Computed values

PET-MAD-S 1.6 (machine-learned potential) predicts that Sc<sub>2</sub>AuIn (space group P4/mmm, tetragonal) has a cell volume V (4 atoms) of 83.77 Å³ and a volume per atom of 20.94 Å³.
PBE+U predicts that Tb<sub>2</sub>Gd<sub>2</sub>Ni<sub>3</sub> (space group P-3, trigonal) has a cell volume V (21 atoms) of 462.6 Å³ and a volume per atom of 22.03 Å³.
PET-OMat-S (machine-learned potential) gives BAl<sub>2</sub>PAs<sub>2</sub> (space group P3m1, trigonal) a cell volume V of 117.0 Å³, a number of formula units Z of 1 and a volume per atom of 19.50 Å³.
r²SCAN gives LaNi2Al5 (space group Immm) a cell volume V of 271.8 Å³, a number of atoms in the cell of 16 and a volume per atom of 16.99 Å³.
r²SCAN predicts that CaGeP<sub>2</sub> (space group I-42d, tetragonal) has a cell volume V (16 atoms) of 368.9 Å³ and a volume per atom of 23.05 Å³.
PBE+D3(BJ) predicts that SnSSe (space group C2/m, monoclinic) has a cell volume V (Z = 4) of 288.8 Å³ and a volume per atom of 24.07 Å³.
MACE-MPA-0 (machine-learned potential) predicts that ordered AlAs<sub>0.5</sub>Sb<sub>0.5</sub> (space group R3m, rhombohedral) has a cell volume V (hexagonal axes) of 316.2 Å³, a number of atoms in the cell of 12 and a volume per atom of 26.35 Å³.
PET-OMat-S (machine-learned potential) gives Ru<sub>2</sub>Al<sub>7</sub> (space group P-31m, trigonal) a cell volume V (9 atoms) of 136.5 Å³.